Simulation summary

We ran DFT-r2SCAN on orthorhombic intermetallic LaYCo₃ (No. 63) and found that its mean Bader basin volume (La) is 21.8 Å³, its mean Bader basin volume (Y) is 17.7 Å³ and its mean Bader basin volume (Co) is 20.3 Å³.
When HfV2O6 (Cm) is calculated with r²SCAN+U, the mean Bader basin volume (Hf) is 10.1 Å³, the mean Bader basin volume (V) is 7.1 Å³ and the mean Bader basin volume (O) is 12.8 Å³.
When Ca3Co2Te2O12 (P1) is calculated with r²SCAN+U, the mean Bader basin volume (Ca) is 11.1 Å³, the mean Bader basin volume (Co) is 7.8 Å³, the mean Bader basin volume (Te) is 8.4 Å³ and the mean Bader basin volume (O) is 13.2 Å³.
We ran DFT-r2SCAN on V6MoRu5 (Cmmm) and found that its mean Bader basin volume (V) is 9.5 Å³, its mean Bader basin volume (Mo) is 16.3 Å³ and its mean Bader basin volume (Ru) is 17.8 Å³.
When orthorhombic intermetallic ScAg₇Zn₅ (No. 44) is calculated with DFT-r2SCAN, the mean Bader basin volume (Sc) is 13.2 Å³, the mean Bader basin volume (Ag) is 18.9 Å³ and the mean Bader basin volume (Zn) is 13.8 Å³.
We ran DFT-r2SCAN on rhombohedral As₃CsO₁₂Zr₂ (No. 167) and found that its mean Bader basin volume (Cs) is 36.2 Å³, its mean Bader basin volume (Zr) is 10.1 Å³, its mean Bader basin volume (As) is 7.6 Å³ and its mean Bader basin volume (O) is 17.4 Å³.
When monoclinic CmTiO₄ (No. 13) is calculated with DFT-r2SCAN, the mean Bader basin volume (Cm) is 15.1 Å³, the mean Bader basin volume (Ti) is 7.0 Å³ and the mean Bader basin volume (O) is 12.6 Å³.
We ran r²SCAN+rVV10 on monoclinic thallium calcium protactinium selenide (Tl₃Ca₂PaSe₆) (No. 12) and found that its mean Bader basin volume (Tl) is 30.9 Å³, its mean Bader basin volume (Ca) is 14.0 Å³, its mean Bader basin volume (Pa) is 20.0 Å³ and its mean Bader basin volume (Se) is 34.8 Å³.
We ran r²SCAN+rVV10 on LiHgInBr4 (C2/m) and found that its mean Bader basin volume (Li) is 4.0 Å³, its mean Bader basin volume (Hg) is 40.9 Å³, its mean Bader basin volume (In) is 18.5 Å³ and its mean Bader basin volume (Br) is 41.1 Å³.
When orthorhombic gallium tin telluride (Ga₂SnTe₄) (No. 66) is calculated with r²SCAN+rVV10, the mean Bader basin volume (Ga) is 16.5 Å³, the mean Bader basin volume (Sn) is 26.8 Å³ and the mean Bader basin volume (Te) is 38.6 Å³.
We ran DFT-r2SCAN on tetragonal GeH₂O₄Sr (No. 122) and found that its mean Bader basin volume (Sr) is 16.7 Å³, its mean Bader basin volume (Ge) is 8.0 Å³, its mean Bader basin volume (O) is 15.8 Å³ and its mean Bader basin volume (H) is 1.2 Å³.
We ran DFT-r2SCAN on cubic intermetallic Ho₆Mn₂₃ (No. 225) and found that its mean Bader basin volume (Ho) is 19.5 Å³ and its mean Bader basin volume (Mn) is 17.0 Å³.